1. V$_2$HfTe$_4$ [Cm, no. 8]: MACE-MPA-0 (machine-learned potential) cell volume V 354.9 Å³, number of formula units Z 2
2. YBa$_2$F$_7$ [C2/c, no. 15]: r2SCAN0 volume of the conventional unit cell (Z = 4) 598.0 Å³, volume per atom 14.95 Å³
3. AuPdSb$_2$ [P$\bar{3}$m1, no. 164]: DFT (PBEsol) cell volume V (4 atoms) 86.83 Å³
4. Ti2MoWC2N2 [Pm]: DFT (PBE) unit cell volume 82.30 Å³, number of formula units Z 1, volume per atom 10.29 Å³
5. FeCuYBaO$_5$ [P4mm, no. 99]: DFT (r2SCAN) unit cell volume (9 atoms) 115.0 Å³, volume per atom 12.78 Å³
6. HgNa$_5$S$_3$ [C2/c, no. 15]: DFT (r2SCAN) conventional cell volume 849.2 Å³, number of atoms in the cell 36
7. Co2GeTe5 [P2/m]: r2SCAN+rVV10 unit-cell volume 366.1 Å³, number of atoms in the cell 16
8. In2GaAlSe3S3 [P1]: PET-OMat-S (machine-learned potential) cell volume V 223.8 Å³, number of formula units Z 1
9. WSnO$_5$ [Cm, no. 8]: PET-OMat-S (machine-learned potential) volume of the unit cell 558.5 Å³, number of formula units Z 6, volume per atom 13.30 Å³
10. PdAs2 [C2/c]: DFT (r2SCAN) unit cell volume (12 atoms) 239.2 Å³
11. BaNdV2O5 [P4/mmm]: DFT (PBEsol) unit cell volume 109.5 Å³, number of formula units Z 1
12. Si2GeSn [Pmm2]: PET-OMAD-S (machine-learned potential) volume of the unit cell 95.51 Å³, number of atoms in the cell 4, volume per atom 23.88 Å³